Simulation summary

r2SCAN predicts that Cu$_5$NaS$_8$V$_2$ (space group P$\bar{4}$2m, No. 111) has a volume of the unit cell (Z = 1) of 352.6 Å³. N12 gives Al$_6$MoTi$_4$W (space group C2/m, No. 12) a volume of the conventional unit cell of 371.5 Å³, a number of formula units Z of 2 and a volume per atom of 15.48 Å³.